Simulation summary

According to r²SCAN, Nb2Ba3O7 (I4/mmm, no. 139) has a ΔE_hull of 0.0 meV/atom, a cohesive energy per atom of 6.31 eV atom⁻¹, a DOS at the Fermi level of 0.23 per eV per atom, a γ_band of 6.5 mJ/(mol K²) and a mass density of 6.50 g/cm^3.
According to r²SCAN+rVV10, amorphous C90Si10 at 2.062 g/cm³ (remark: a learned potential made the glass) has a S_vib(300 K) of 0.890 k_B per atom and an E_ZPE of 149 meV/atom.